Computed values

Y2Se3 in C2/c; PBEsol; volume of the unit cell (Z = 4) 554.0 Å³
ordered Sr2Zn0.5Cd0.5 in #65; vdW-DF3-opt1; conventional cell volume 436.2 Å³; number of atoms in the cell 12
Pd7AlGe2 in #139; r²SCAN; unit-cell volume 312.0 Å³; number of atoms in the cell 20
SrCu2O3 in #59; r²SCAN; unit cell volume 158.2 Å³; number of formula units Z 2